Computed values

- (110)-oriented CuHf2Pd surface in No. 123, 4.6 Å thick layer: PBEsol+DMFT Sommerfeld coefficient 16.016 mJ/(mol K²)
- S4Ti3 in No. 12: r²SCAN energy above the convex hull 35 meV per atom, energy of cohesion 5.32 eV/atom, N(EF) 0.54 per eV per atom, Sommerfeld constant without mass enhancement 8.89 mJ/(mol K²), density 3.75 g/cc; vs measured: density 3.798 g/cm³ (monoclinic superstructure of NiAs type, powder, pycnometry)
- AlBa2ScSe5 in No. 36: r2SCAN+rVV10 vib. entropy (50 K) 47.7 J/(mol K), vib. entropy (100 K) 132.3 J/(mol K), vib. entropy (200 K) 258.3 J/(mol K), vib. entropy (298 K) 340.2 J/(mol K), vib. entropy (600 K) 493.2 J/(mol K), vib. entropy (1000 K) 606.6 J/(mol K)
- Co3Si in No. 221, under biaxial strain of +1.5% in the (111) plane: PBEsol+DMFT Sommerfeld coefficient 32.184 mJ/(mol K²)
- C2N3Zr8 in No. 12: r²SCAN energy above the convex hull 97 meV per atom, energy of cohesion 6.99 eV/atom, N(EF) 0.48 per eV per atom, Sommerfeld constant without mass enhancement 14.7 mJ/(mol K²), density 6.64 g/cc
- O5Sr2Ti2 in No. 65: r2SCAN+U energy above the convex hull 79 meV per atom, N(EF) 0.013 per eV per atom, Sommerfeld constant without mass enhancement 0.27 mJ/(mol K²), density 4.89 g/cc
- LaCo2Ga2B in P4/mmm, +3.38% shear strain between [100] and [001]: PBEsol+DMFT Sommerfeld coefficient 31.854 mJ/(mol K²)
- La4PSe3 in No. 65: r2SCAN+rVV10 energy above the convex hull 2 meV per atom, energy of cohesion 5.78 eV/atom, N(EF) 0.47 per eV per atom, Sommerfeld constant without mass enhancement 8.88 mJ/(mol K²), density 6.10 g/cc
- Bi2CaO8Os in No. 10: r²SCAN energy above the convex hull 60 meV per atom, energy of cohesion 4.59 eV/atom, N(EF) 0.09 per eV per atom, Sommerfeld constant without mass enhancement 2.5 mJ/(mol K²), density 7.30 g/cc, heat of formation with spin-orbit effects included -1.387 eV/atom
- Au3In with Pd on 2 of 18 Au sites and Al on 2 of 6 In sites: r²SCAN (remark: it fails the test of stability) relative volume of formation -4.16 %, formation energy (E_form) -0.2209 eV/atom, decomposition energy (compound minus competing phases) 0.0300 eV/atom
- Na3Pu3S8V in No. 166: r²SCAN energy above the convex hull 21 meV per atom, energy of cohesion 4.49 eV/atom, N(EF) 0.51 per eV per atom, Sommerfeld constant without mass enhancement 17.8 mJ/(mol K²), density 5.15 g/cc, heat of formation with spin-orbit effects included -1.739 eV/atom
- Cr3MnPt12 in P4/mmm: r²SCAN energy above the convex hull 0.0 meV per atom, energy of cohesion 5.50 eV/atom, N(EF) 1.06 per eV per atom, Sommerfeld constant without mass enhancement 40.2 mJ/(mol K²), density 17.82 g/cc, heat of formation with spin-orbit effects included -0.364 eV/atom
- IrRhZnZr in No. 216: r²SCAN energy above the convex hull 0.0 meV per atom, energy of cohesion 5.73 eV/atom, N(EF) 0.12 per eV per atom, Sommerfeld constant without mass enhancement 1.16 mJ/(mol K²), density 12.09 g/cc, heat of formation with spin-orbit effects included -0.788 eV/atom
- Br9Cs3GaPu2 in No. 164: r2SCAN+rVV10 energy above the convex hull 107 meV per atom, energy of cohesion 3.53 eV/atom, N(EF) 0.39 per eV per atom, Sommerfeld constant without mass enhancement 13.7 mJ/(mol K²), density 4.69 g/cc, heat of formation with spin-orbit effects included -1.758 eV/atom
- AlLaO8P2 in No. 147: r²SCAN vib. entropy (50 K) 14 J/(mol K), vib. entropy (100 K) 48 J/(mol K), vib. entropy (200 K) 122 J/(mol K), vib. entropy (298 K) 190 J/(mol K), vib. entropy (600 K) 348 J/(mol K), vib. entropy (1000 K) 486 J/(mol K)
- La2Ir3Ge in R-3m: r²SCAN energy above the convex hull 67 meV per atom, energy of cohesion 6.31 eV/atom, N(EF) 0.58 per eV per atom, Sommerfeld constant without mass enhancement 8.22 mJ/(mol K²), density 13.41 g/cc, heat of formation with spin-orbit effects included -0.779 eV/atom